Computed values

compound; symmetry; method; result
VF2; P-3m1; r²SCAN+U+rVV10; sliding barrier ΔE_slide 4.87 meV Å⁻²
1T-chromium diselenide; -; r²SCAN+rVV10; "sliding barrier ΔE_slide 5.63 meV Å⁻²; interlayer sliding barrier (at the harder gap if there are two) 5.63 meV Å⁻²"
AlV2Se4; P21/m; r²SCAN+rVV10; "sliding barrier ΔE_slide 1.15 meV Å⁻²; interlayer sliding barrier (at the harder gap if there are two) 1.15 meV Å⁻²"
Cr2SiO8; P-3, no. 147; r²SCAN+rVV10; sliding barrier ΔE_slide 9.26 meV Å⁻²
Tl2GeTeO6; R3, no. 146; r²SCAN+rVV10; "sliding barrier ΔE_slide 5.19 meV Å⁻²; interlayer sliding barrier (at the harder gap if there are two) 5.19 meV Å⁻²"
MnAsSe4; C2/m, no. 12; r²SCAN+rVV10; "sliding barrier ΔE_slide 1.18 meV Å⁻²; interlayer sliding barrier (at the harder gap if there are two) 1.18 meV Å⁻²"
Na2Ta3N4; P-3m1, no. 164; r²SCAN+rVV10; "sliding barrier ΔE_slide 0.40 meV Å⁻²; interlayer sliding barrier (at the harder gap if there are two) 0.40 meV Å⁻²"
Ge2Te3; R-3; r²SCAN+rVV10; "sliding barrier ΔE_slide 2.50 meV Å⁻²; interlayer sliding barrier (at the harder gap if there are two) 2.50 meV Å⁻²"
Cu2MoBr6; R-3, no. 148; r²SCAN+D4; "sliding barrier ΔE_slide 1.83 meV Å⁻²; interlayer sliding barrier (at the harder gap if there are two) 1.83 meV Å⁻²"
HfTeSe; P3m1, no. 156; r²SCAN+D4; "sliding barrier ΔE_slide 1.89 meV Å⁻²; interlayer sliding barrier (at the harder gap if there are two) 1.89 meV Å⁻²"